First-principles data

Formula & System & Theory & Remark & Result \\
\hline
amorphous Al2SiO5 & interstitial F & HSE06 & this method failed its lab check; a learned potential made the glass; HSE06 spreads holes too much in silica; the carrier often lies away from the defect & site-to-site standard deviation of the ε(0/-1) transition level relative to the valence band maximum 0.16 eV \\
a-TiO2 & K_i & HSE06 & this method failed its lab check; a learned potential made the glass; the carrier often lies away from the defect & site-to-site standard deviation of the ε(+1/0) transition level relative to the valence band maximum 0.06 eV \\